When the (010) surface of SrSiO3 in Pna21, #33 (22.5-Å-thick slab) is calculated with HSE12s, the conduction band minimum below the vacuum level is 1.19 eV.
When the (10-10) surface of hexagonal CrSi2 (outermost layer Cr, subsurface 2 Si, from the bulk band edges) is calculated with DFT (r2SCAN), the conduction band minimum below the vacuum level is 3.22 eV.